intermetallic SrNi₄Ga₂ (I4/mcm); r2SCAN; ε″ (interband, 0.5 eV): 60; ε″ (interband, 0.75 eV): 49; ε″ (interband, 1 eV): 37; ε″ (interband, 1.25 eV): 25; ε″ (interband, 1.5 eV): 20; ε″ (interband, 2 eV): 14
ZnSnP₂(100) (I-42d)/LaSF(001) (P4/nmm) heterointerface; r2SCAN+rVV10 with HSE06 band edges; VBO (ZnSnP₂ relative to LaSF): 1.17 eV; CBO (ZnSnP₂ relative to LaSF): 0.533 eV